Q: What does DFT (r2SCAN) give for a (001)-oriented surface of Al3Os2MnGe2 in No. 123?
A: The surface energy is 1.35 J m-2.

Task: estimate the r2SCAN+rVV10 result for a (101)-oriented surface of Zn2SrSb2 in No. 129.
Answer: surface energy 0.55 J m-2

Task: estimate the r2SCAN+rVV10 result for the (102) surface of NO2F in Aea2.
Answer: surface energy 0.06 J m-2

Q: What does DFT (r2SCAN) give for a (110)-oriented surface of PtTa in No. 129?
A: The surface energy is 2.14 J m-2.

Task: estimate the DFT (PBEsol) result for a (100)-oriented surface of PdZr2Si2 in No. 71 (3.8 Å film).
Answer: surface energy 2.30 J m-2

Q: What does DFT (r2SCAN) give for the (20-1) surface of Hf3TiN in C2/m?
A: The surface energy is 1.98 J m-2.

Task: estimate the DFT (r2SCAN) result for a (12-32)-oriented surface of GaV8 in No. 148.
Answer: surface energy 2.48 J m-2

Q: What does DFT (PBEsol) give for the (20-3) surface of Sn5Te7 in C2/m?
A: The surface energy is 0.22 J m-2.